Calculated properties

r²SCAN gives magnesium indium gallium oxide (Mg3InGaO6) (R3m) (temperature: 600 K) a median mean free path of heat carriers of 20 nm, a median group velocity of heat-carrying phonons of 3.4 km/s and a median relaxation time τ of the heat carriers of 6.1 ps.
r²SCAN predicts that calcium pyroniobate (P21) (temperature: 600 K) has a median mean free path of heat carriers of 8.6 nm, a median group velocity of heat-carrying phonons of 3.2 km/s and a median relaxation time τ of the heat carriers of 2.2 ps.
r2SCAN+rVV10 gives Ba3SrTe4 (Cmmm) (at 600 K) a median mean free path of heat carriers of 16 nm, a median group velocity of heat-carrying phonons of 1.6 km/s and a median relaxation time τ of the heat carriers of 8.5 ps.
r2SCAN+rVV10 gives I-copper tungsten selenide (temperature: 600 K) a median mean free path of heat carriers of 24 nm, a median group velocity of heat-carrying phonons of 1.7 km/s and a median relaxation time τ of the heat carriers of 12 ps.
r²SCAN predicts that rock-salt zirconium(III) nitride (temperature: 600 K) has a median mean free path of heat carriers of 120 nm, a median group velocity of heat-carrying phonons of 3.8 km/s and a median relaxation time τ of the heat carriers of 26 ps.
r²SCAN predicts that lutetium bismuth oxide (LuBiO3) (R3c) (temperature: 300 K) has a median mean free path of heat carriers of 33 nm, a median group velocity of heat-carrying phonons of 2.0 km/s and a median relaxation time τ of the heat carriers of 16 ps.
r²SCAN gives intermetallic TiAuIn (F-43m) (temperature: 300 K) a median mean free path of heat carriers of 150 nm, a median group velocity of heat-carrying phonons of 2.2 km/s and a median relaxation time τ of the heat carriers of 60 ps.
r²SCAN predicts that spinel Co2MnS4 (temperature: 600 K) has a median mean free path of heat carriers of 50 nm, a median group velocity of heat-carrying phonons of 3.2 km/s and a median relaxation time τ of the heat carriers of 15 ps.
r²SCAN predicts that magnesium zinc tungsten nitride (MgZn2WN4) (I-42m) (temperature: 600 K) has a median mean free path of heat carriers of 92 nm, a median group velocity of heat-carrying phonons of 3.2 km/s and a median relaxation time τ of the heat carriers of 26 ps.
r²SCAN gives Eu3(BO3)2 (C2/c) (temperature: 600 K) a median mean free path of heat carriers of 12 nm, a median group velocity of heat-carrying phonons of 2.1 km/s and a median relaxation time τ of the heat carriers of 4.7 ps.
r2SCAN+U predicts that MgVSi2O6 (C2/c) (at 600 K) has a median mean free path of heat carriers of 12 nm, a median group velocity of heat-carrying phonons of 3.9 km/s and a median relaxation time τ of the heat carriers of 2.8 ps.
r²SCAN gives CuAlSiSe4 (I-4) (at 600 K) a median mean free path of heat carriers of 57 nm, a median group velocity of heat-carrying phonons of 2.4 km/s and a median relaxation time τ of the heat carriers of 24 ps.
r²SCAN predicts that CaSeO3 (P21/c) (at 600 K) has a median mean free path of heat carriers of 7.6 nm, a median group velocity of heat-carrying phonons of 2.8 km/s and a median relaxation time τ of the heat carriers of 2.5 ps.
r²SCAN predicts that silver cobalt sulfide (AgCo5S8) (F-43m) (temperature: 600 K) has a median mean free path of heat carriers of 73 nm, a median group velocity of heat-carrying phonons of 2.9 km/s and a median relaxation time τ of the heat carriers of 23 ps.
r2SCAN+rVV10 gives bismuth gallium aluminum selenide (BiGa2AlSe6) (C2/c) (temperature: 300 K) a median mean free path of heat carriers of 15 nm, a median group velocity of heat-carrying phonons of 1.2 km/s and a median relaxation time τ of the heat carriers of 12 ps.
r2SCAN+rVV10 gives MgSnAsP (I212121) (temperature: 300 K) a median mean free path of heat carriers of 200 nm, a median group velocity of heat-carrying phonons of 2.4 km/s and a median relaxation time τ of the heat carriers of 83 ps.
r2SCAN+rVV10 gives ZrGeSe3S (Cmc21) (temperature: 600 K) a median mean free path of heat carriers of 23 nm, a median group velocity of heat-carrying phonons of 2.1 km/s and a median relaxation time τ of the heat carriers of 10 ps.
r2SCAN+U gives distorted infinite-layer CaFeO2 (temperature: 300 K) a median mean free path of heat carriers of 26 nm, a median group velocity of heat-carrying phonons of 3.4 km/s and a median relaxation time τ of the heat carriers of 6.9 ps.
r2SCAN+U predicts that manganese tin oxide (MnSn2O6) (P42/mnm) (temperature: 600 K) has a median mean free path of heat carriers of 42 nm, a median group velocity of heat-carrying phonons of 3.8 km/s and a median relaxation time τ of the heat carriers of 9.4 ps.
r2SCAN+rVV10 predicts that RbAgThSe3 (Cmcm) (at 300 K) has a median mean free path of heat carriers of 22 nm, a median group velocity of heat-carrying phonons of 1.5 km/s and a median relaxation time τ of the heat carriers of 14 ps.
r²SCAN predicts that barium scandium molybdenum oxide (Ba3Sc2MoO9) (P-3m1) (temperature: 600 K) has a median mean free path of heat carriers of 9.5 nm, a median group velocity of heat-carrying phonons of 3.0 km/s and a median relaxation time τ of the heat carriers of 2.9 ps.
r²SCAN gives B2AsP (I-42d) (temperature: 300 K) a median mean free path of heat carriers of 750 nm, a median group velocity of heat-carrying phonons of 4.9 km/s and a median relaxation time τ of the heat carriers of 160 ps.
r2SCAN+rVV10 predicts that Ba6Te2Se3S (C2/m) (at 300 K) has a median mean free path of heat carriers of 33 nm, a median group velocity of heat-carrying phonons of 1.7 km/s and a median relaxation time τ of the heat carriers of 17 ps.
r²SCAN predicts that barium phosphide (BaP10) (Cmc21) (temperature: 600 K) has a median mean free path of heat carriers of 5.2 nm, a median group velocity of heat-carrying phonons of 2.2 km/s and a median relaxation time τ of the heat carriers of 2.2 ps.
r2SCAN+rVV10 gives ZnInGaTeSe3 (P1) (temperature: 600 K) a median mean free path of heat carriers of 43 nm, a median group velocity of heat-carrying phonons of 1.9 km/s and a median relaxation time τ of the heat carriers of 20 ps.
r²SCAN predicts that Be2Sn2AsP3 (C2) (temperature: 300 K) has a median mean free path of heat carriers of 400 nm, a median group velocity of heat-carrying phonons of 2.9 km/s and a median relaxation time τ of the heat carriers of 130 ps.
r²SCAN predicts that yttrium silver chromium oxide (YAgCr2O8) (I-4) (temperature: 300 K) has a median mean free path of heat carriers of 9.4 nm, a median group velocity of heat-carrying phonons of 2.3 km/s and a median relaxation time τ of the heat carriers of 3.8 ps.
r²SCAN predicts that cubic scandium(III) nitride (temperature: 300 K) has a median mean free path of heat carriers of 43 nm, a median group velocity of heat-carrying phonons of 5.8 km/s and a median relaxation time τ of the heat carriers of 5.9 ps.
r²SCAN predicts that Dy2CuB8O16 (P21/c) (temperature: 300 K) has a median mean free path of heat carriers of 23 nm, a median group velocity of heat-carrying phonons of 2.8 km/s and a median relaxation time τ of the heat carriers of 6.6 ps.
r²SCAN predicts that ZnNbO3F (C2/m) (at 600 K) has a median mean free path of heat carriers of 7.3 nm, a median group velocity of heat-carrying phonons of 2.9 km/s and a median relaxation time τ of the heat carriers of 2.3 ps.
r²SCAN gives X1-lutetium monosilicate (temperature: 300 K) a median mean free path of heat carriers of 47 nm, a median group velocity of heat-carrying phonons of 2.7 km/s and a median relaxation time τ of the heat carriers of 16 ps.
r²SCAN predicts that AgTiTeO6 (C2/c) (temperature: 600 K) has a median mean free path of heat carriers of 16 nm, a median group velocity of heat-carrying phonons of 2.5 km/s and a median relaxation time τ of the heat carriers of 6.4 ps.